Calculated properties

Compound	Symmetry	Theory	Result
BeAl2C2 (beryllium aluminum carbide)	No. 115	r2SCAN meta-GGA	unit cell volume (5 atoms) 51.25 Å³
LuBi2FeO6	R3	DFT (PBE)	unit cell volume (hexagonal axes) 425.5 Å³; number of formula units Z 3
ZrCl4 (zirconium chloride)	No. 13	rev-vdW-DF2	unit cell volume (Z = 2) 272.3 Å³
CaAgSI	No. 166	vdW-DF3-opt1	unit cell volume (hexagonal axes) 637.2 Å³; number of formula units Z 6
B2 RhGa	-	vdW-DF3-opt2	unit cell volume 27.50 Å³; number of formula units Z 1
PdAs (palladium arsenide)	No. 194	r2SCAN+rVV10	unit cell volume 68.92 Å³; number of atoms in the cell 4
Ti-Pd-Ag compound Ti4PdAg	No. 65	OFR2	unit cell volume 194.7 Å³; number of atoms in the cell 12
Ag4CaSb2 (silver calcium antimonide)	No. 166	TM	unit cell volume (hexagonal axes, Z = 3) 448.7 Å³
SnGeC2	No. 186	DFT (PBE)	unit cell volume 114.6 Å³; number of atoms in the cell 8
KPt7(CN)15	No. 5	r2SCAN meta-GGA	unit cell volume (Z = 2) 1394 Å³; volume per atom 18.34 Å³
LaOs6B2C	I4/mmm	DFT (PBE)	unit cell volume 277.6 Å³; number of atoms in the cell 20
Ge3Sn	No. 156	GFN1-xTB (tight binding)	unit cell volume 104.5 Å³; number of atoms in the cell 4
Hf2NbTiO8 (hafnium niobium titanium oxide)	No. 111	CHGNet 0.3.0 (machine-learned potential)	unit cell volume 131.0 Å³; number of atoms in the cell 12
KGeIF2	No. 11	r2SCAN meta-GGA	unit cell volume (Z = 2) 277.6 Å³
MnSeO4	No. 63	r2SCAN+U+rVV10	unit cell volume (Z = 4) 310.6 Å³
Ca-Rh-Zn compound Ca2RhZn3	No. 166	DFT (PBEsol)	unit cell volume (hexagonal axes) 326.2 Å³; number of formula units Z 3
RbTiF5 (rubidium titanium fluoride)	No. 74	r2SCAN meta-GGA	unit cell volume (28 atoms) 488.0 Å³
Nb2TaIr	P42/mmc	DFT-LDA	unit cell volume (8 atoms) 132.7 Å³; volume per atom 16.59 Å³
C14H20CuN4O12Zn	P-1	r2SCAN+rVV10	unit cell volume 463.8 Å³; number of formula units Z 1; volume per atom 8.920 Å³
RbFeTe2 (rubidium iron telluride)	No. 15	r2SCAN+rVV10	unit cell volume 556.5 Å³; number of formula units Z 4; volume per atom 34.78 Å³
Rb2Sc2F4BrCl3	No. 107	r2SCAN+D3(BJ)	unit cell volume (Z = 2) 563.1 Å³
Ge2Sc2Te5	No. 164	DFT (PBEsol)	unit cell volume 248.0 Å³; number of formula units Z 1
MgHg3SeTe3	R3m	MS-B86bl	unit cell volume (hexagonal axes, 24 atoms) 807.0 Å³; volume per atom 33.63 Å³
Hf2Pt2GaBi	I-42d	r2SCAN+D3(BJ)-ATM	unit cell volume (Z = 4) 500.8 Å³
CaTiPt2Ge (calcium titanium platinum germanide)	No. 119	r2SCAN meta-GGA	unit cell volume (Z = 2) 189.8 Å³; volume per atom 18.98 Å³
CoNi2Cu	Pmm2	SevenNet-0 (machine-learned potential)	unit cell volume 44.52 Å³; number of formula units Z 1
Pd-Cu-In compound Pd8CuIn2	No. 12	DFT (PBEsol)	unit cell volume 333.5 Å³; number of formula units Z 2
BaRhAgAs2 (barium rhodium silver arsenide)	No. 119	DFT (PBE)	unit cell volume 229.5 Å³; number of formula units Z 2; volume per atom 22.95 Å³
MgB2Te4	No. 87	DFT (PBEsol)	unit cell volume 352.1 Å³; number of atoms in the cell 14
KGaBr4 (potassium gallium bromide)	No. 40	r2SCAN+rVV10	unit cell volume 822.2 Å³; number of formula units Z 4; volume per atom 34.26 Å³
InGa2AlAs4 (indium gallium aluminum arsenide)	No. 25	r2SCAN+D3(BJ)	unit cell volume 190.3 Å³; number of formula units Z 1; volume per atom 23.78 Å³
cubic La2O3	-	DFT (PBE)	unit cell volume (80 atoms) 1489 Å³